Computed values

According to r2SCAN+U, BaCo(SeO3)2 [Pnma] has a vib. entropy (50 K) of 26 J/(mol K), a vib. entropy (100 K) of 78 J/(mol K), a vib. entropy (200 K) of 170 J/(mol K), a vib. entropy (298 K) of 242 J/(mol K), a vib. entropy (600 K) of 393 J/(mol K) and a vib. entropy (1000 K) of 515 J/(mol K).
At the r²SCAN level, lithium zirconium nitride (Li2ZrN2) [P-3m1, #164] shows a vib. entropy (50 K) of 2.5 J/(mol K), a vib. entropy (100 K) of 11.5 J/(mol K), a vib. entropy (200 K) of 40.5 J/(mol K), a vib. entropy (298 K) of 71.0 J/(mol K), a vib. entropy (600 K) of 143.0 J/(mol K) and a vib. entropy (1000 K) of 203.5 J/(mol K).
At the r²SCAN level, yttrium zirconate (Y2Zr2O7) [C2/m, #12] shows a vib. entropy (50 K) of 18 J/(mol K), a vib. entropy (100 K) of 63 J/(mol K), a vib. entropy (200 K) of 157 J/(mol K), a vib. entropy (298 K) of 235 J/(mol K), a vib. entropy (600 K) of 403 J/(mol K) and a vib. entropy (1000 K) of 536 J/(mol K).
According to r²SCAN, CsNdO2 [P63/mmc] has a vib. entropy (50 K) of 16.4 J/(mol K), a vib. entropy (100 K) of 44.4 J/(mol K), a vib. entropy (200 K) of 91.2 J/(mol K), a vib. entropy (298 K) of 125.2 J/(mol K), a vib. entropy (600 K) of 191.2 J/(mol K) and a vib. entropy (1000 K) of 241.2 J/(mol K).
At the r²SCAN level, sodium yttrium oxide (NaYO2) [C2/c, #15] shows a vib. entropy (50 K) of 4.0 J/(mol K), a vib. entropy (100 K) of 19.2 J/(mol K), a vib. entropy (200 K) of 56.4 J/(mol K), a vib. entropy (298 K) of 87.2 J/(mol K), a vib. entropy (600 K) of 150.8 J/(mol K) and a vib. entropy (1000 K) of 200.4 J/(mol K).
According to r²SCAN, cotunnite-type strontium hydride (SrH2) [Pnma, #62] has a vib. entropy (50 K) of 5.4 J/(mol K), a vib. entropy (100 K) of 16.5 J/(mol K), a vib. entropy (200 K) of 33.3 J/(mol K), a vib. entropy (298 K) of 47.7 J/(mol K), a vib. entropy (600 K) of 84.0 J/(mol K) and a vib. entropy (1000 K) of 117.6 J/(mol K). When it is measured, the standard entropy is 50 J/(mol K).
According to r²SCAN, Th2N2S [P-3m1, #164] has a vib. entropy (50 K) of 11.5 J/(mol K), a vib. entropy (100 K) of 39.0 J/(mol K), a vib. entropy (200 K) of 90.0 J/(mol K), a vib. entropy (298 K) of 129.0 J/(mol K), a vib. entropy (600 K) of 208.5 J/(mol K) and a vib. entropy (1000 K) of 270.5 J/(mol K).
According to r²SCAN, Ag6SiO4(SO4) [I4_1/amd, #141] has a vib. entropy (50 K) of 64 J/(mol K), a vib. entropy (100 K) of 166 J/(mol K), a vib. entropy (200 K) of 322 J/(mol K), a vib. entropy (298 K) of 435 J/(mol K), a vib. entropy (600 K) of 670 J/(mol K) and a vib. entropy (1000 K) of 862 J/(mol K).
At the r²SCAN level, Co2FeAl [P4/mmm, #123] shows a vib. entropy (50 K) of 2.4 J/(mol K), a vib. entropy (100 K) of 16.8 J/(mol K), a vib. entropy (200 K) of 57.6 J/(mol K), a vib. entropy (298 K) of 90.4 J/(mol K), a vib. entropy (600 K) of 155.2 J/(mol K) and a vib. entropy (1000 K) of 205.2 J/(mol K).
According to r²SCAN, Sr2Ga2S5 [Pbca, #61] has a vib. entropy (50 K) of 30.6 J/(mol K), a vib. entropy (100 K) of 94.5 J/(mol K), a vib. entropy (200 K) of 205.2 J/(mol K), a vib. entropy (298 K) of 283.5 J/(mol K), a vib. entropy (600 K) of 432.9 J/(mol K) and a vib. entropy (1000 K) of 545.4 J/(mol K).
At the r2SCAN+U level, MnTi4(PO4)6 [R-3, #148] shows a vib. entropy (50 K) of 35 J/(mol K), a vib. entropy (100 K) of 133 J/(mol K), a vib. entropy (200 K) of 354 J/(mol K), a vib. entropy (298 K) of 550 J/(mol K), a vib. entropy (600 K) of 1015 J/(mol K) and a vib. entropy (1000 K) of 1418 J/(mol K).
According to r2SCAN+rVV10, C6H8CdN10O2 [Fdd2, #43] has a vib. entropy (50 K) of 43 J/(mol K), a vib. entropy (100 K) of 119 J/(mol K), a vib. entropy (200 K) of 246 J/(mol K), a vib. entropy (298 K) of 346 J/(mol K), a vib. entropy (600 K) of 597 J/(mol K) and a vib. entropy (1000 K) of 850 J/(mol K).
According to r²SCAN, Fe2C2N3H3F5 [C2/c, #15] has a vib. entropy (50 K) of 22 J/(mol K), a vib. entropy (100 K) of 76 J/(mol K), a vib. entropy (200 K) of 178 J/(mol K), a vib. entropy (298 K) of 260 J/(mol K), a vib. entropy (600 K) of 440 J/(mol K) and a vib. entropy (1000 K) of 598 J/(mol K).
According to r2SCAN+U, BaMn2O4 [P2_1/m, #11] has a vib. entropy (50 K) of 11.9 J/(mol K), a vib. entropy (100 K) of 39.9 J/(mol K), a vib. entropy (200 K) of 99.4 J/(mol K), a vib. entropy (298 K) of 149.8 J/(mol K), a vib. entropy (600 K) of 257.6 J/(mol K) and a vib. entropy (1000 K) of 343.0 J/(mol K).
At the r²SCAN level, double perovskite Sr2TmSbO6 shows a vib. entropy (50 K) of 17 J/(mol K), a vib. entropy (100 K) of 64 J/(mol K), a vib. entropy (200 K) of 157 J/(mol K), a vib. entropy (298 K) of 231 J/(mol K), a vib. entropy (600 K) of 385 J/(mol K) and a vib. entropy (1000 K) of 507 J/(mol K).
At the r2SCAN+rVV10 level, Zn(C2NF3)2(AsF6)2 [P2_1/c, #14] shows a vib. entropy (50 K) of 108 J/(mol K), a vib. entropy (100 K) of 235 J/(mol K), a vib. entropy (200 K) of 451 J/(mol K), a vib. entropy (298 K) of 624 J/(mol K), a vib. entropy (600 K) of 999 J/(mol K) and a vib. entropy (1000 K) of 1315 J/(mol K).
At the r²SCAN level, ZnSiP [C2/m, #12] shows a vib. entropy (50 K) of 8.7 J/(mol K), a vib. entropy (100 K) of 25.5 J/(mol K), a vib. entropy (200 K) of 56.1 J/(mol K), a vib. entropy (298 K) of 80.1 J/(mol K), a vib. entropy (600 K) of 128.4 J/(mol K) and a vib. entropy (1000 K) of 165.6 J/(mol K).
At the r2SCAN+U level, Sr2FeGaO5 [Cmc2_1, #36] shows a vib. entropy (50 K) of 13.5 J/(mol K), a vib. entropy (100 K) of 53.1 J/(mol K), a vib. entropy (200 K) of 135.0 J/(mol K), a vib. entropy (298 K) of 201.6 J/(mol K), a vib. entropy (600 K) of 341.1 J/(mol K) and a vib. entropy (1000 K) of 451.8 J/(mol K).
At the r²SCAN level, Ca3N2 [R-3c] shows a vib. entropy (50 K) of 5.5 J/(mol K), a vib. entropy (100 K) of 25.5 J/(mol K), a vib. entropy (200 K) of 74.0 J/(mol K), a vib. entropy (298 K) of 114.0 J/(mol K), a vib. entropy (600 K) of 194.0 J/(mol K) and a vib. entropy (1000 K) of 256.0 J/(mol K). When Ca3N2 (cubic, Ia-3) is measured, the standard entropy is 107.9 J/(mol K) (298 K).
At the r²SCAN level, CaCuP4O12 [C2/c, #15] shows a vib. entropy (50 K) of 23 J/(mol K), a vib. entropy (100 K) of 79 J/(mol K), a vib. entropy (200 K) of 194 J/(mol K), a vib. entropy (298 K) of 297 J/(mol K), a vib. entropy (600 K) of 533 J/(mol K) and a vib. entropy (1000 K) of 738 J/(mol K).
At the r2SCAN+U level, Sr2CoRuO6 [C2/m, #12] shows a vib. entropy (50 K) of 14 J/(mol K), a vib. entropy (100 K) of 57 J/(mol K), a vib. entropy (200 K) of 148 J/(mol K), a vib. entropy (298 K) of 222 J/(mol K), a vib. entropy (600 K) of 376 J/(mol K) and a vib. entropy (1000 K) of 499 J/(mol K).
At the r2SCAN+rVV10 level, KNa2Sb [Fm-3m, #225] shows a vib. entropy (50 K) of 25.2 J/(mol K), a vib. entropy (100 K) of 69.2 J/(mol K), a vib. entropy (200 K) of 130.0 J/(mol K), a vib. entropy (298 K) of 168.0 J/(mol K), a vib. entropy (600 K) of 236.8 J/(mol K) and a vib. entropy (1000 K) of 287.6 J/(mol K).
According to r²SCAN, AgCuScF6 [C2/c] has a vib. entropy (50 K) of 34.2 J/(mol K), a vib. entropy (100 K) of 90.0 J/(mol K), a vib. entropy (200 K) of 186.3 J/(mol K), a vib. entropy (298 K) of 259.2 J/(mol K), a vib. entropy (600 K) of 404.1 J/(mol K) and a vib. entropy (1000 K) of 515.7 J/(mol K).
At the r²SCAN level, Ag2MgSiSe3S [Cm, #8] shows a vib. entropy (50 K) of 58.4 J/(mol K), a vib. entropy (100 K) of 125.6 J/(mol K), a vib. entropy (200 K) of 228.0 J/(mol K), a vib. entropy (298 K) of 298.4 J/(mol K), a vib. entropy (600 K) of 432.0 J/(mol K) and a vib. entropy (1000 K) of 532.0 J/(mol K).
At the r2SCAN+rVV10 level, In2TeS2 [I4_1md, #109] shows a vib. entropy (50 K) of 40.5 J/(mol K), a vib. entropy (100 K) of 83.5 J/(mol K), a vib. entropy (200 K) of 148.5 J/(mol K), a vib. entropy (298 K) of 193.5 J/(mol K), a vib. entropy (600 K) of 277.5 J/(mol K) and a vib. entropy (1000 K) of 340.5 J/(mol K).
At the r²SCAN level, Sc2Fe3Si [P6_3/mmc, #194] shows a vib. entropy (50 K) of 4.8 J/(mol K), a vib. entropy (100 K) of 32.4 J/(mol K), a vib. entropy (200 K) of 99.6 J/(mol K), a vib. entropy (298 K) of 151.2 J/(mol K), a vib. entropy (600 K) of 250.2 J/(mol K) and a vib. entropy (1000 K) of 325.2 J/(mol K).
According to r²SCAN, BaZn2Si2O7 [Cmcm, #63] has a vib. entropy (50 K) of 24 J/(mol K), a vib. entropy (100 K) of 73 J/(mol K), a vib. entropy (200 K) of 166 J/(mol K), a vib. entropy (298 K) of 241 J/(mol K), a vib. entropy (600 K) of 410 J/(mol K) and a vib. entropy (1000 K) of 552 J/(mol K).
According to r2SCAN+rVV10, ZnN4H8Cl2 [C2/m, #12] has a vib. entropy (50 K) of 20 J/(mol K), a vib. entropy (100 K) of 61 J/(mol K), a vib. entropy (200 K) of 141 J/(mol K), a vib. entropy (298 K) of 202 J/(mol K), a vib. entropy (600 K) of 344 J/(mol K) and a vib. entropy (1000 K) of 477 J/(mol K).
At the r2SCAN+U level, Dy2Co(SO4)2(TeO3)2 [P-1] shows a vib. entropy (50 K) of 38 J/(mol K), a vib. entropy (100 K) of 124 J/(mol K), a vib. entropy (200 K) of 290 J/(mol K), a vib. entropy (298 K) of 422 J/(mol K), a vib. entropy (600 K) of 718 J/(mol K) and a vib. entropy (1000 K) of 966 J/(mol K).
According to r2SCAN+U, Ca2FeSbO6 [P21/c] has a vib. entropy (50 K) of 7 J/(mol K), a vib. entropy (100 K) of 38 J/(mol K), a vib. entropy (200 K) of 118 J/(mol K), a vib. entropy (298 K) of 188 J/(mol K), a vib. entropy (600 K) of 340 J/(mol K) and a vib. entropy (1000 K) of 462 J/(mol K).
According to r²SCAN, Hf2Mn [Fd-3m, #227] has a vib. entropy (50 K) of 14.1 J/(mol K), a vib. entropy (100 K) of 43.5 J/(mol K), a vib. entropy (200 K) of 87.0 J/(mol K), a vib. entropy (298 K) of 115.2 J/(mol K), a vib. entropy (600 K) of 166.5 J/(mol K) and a vib. entropy (1000 K) of 204.3 J/(mol K).
At the r2SCAN+rVV10 level, BaTeSe [Cc] shows a vib. entropy (50 K) of 32.1 J/(mol K), a vib. entropy (100 K) of 70.2 J/(mol K), a vib. entropy (200 K) of 117.6 J/(mol K), a vib. entropy (298 K) of 146.7 J/(mol K), a vib. entropy (600 K) of 198.3 J/(mol K) and a vib. entropy (1000 K) of 236.4 J/(mol K).